| formula | space group | case | method | solution enthalpy ΔH_sol of arsenic [eV] | dissolution energy of arsenic at saturation [eV] | As solute misfit volume ΔV [Å³] |
|---|---|---|---|---|---|---|
| Fe3Ir2 | C2/m | As in dilute solid solution | DFT-r2SCAN | 0.58 | 1.28 | 3.0 |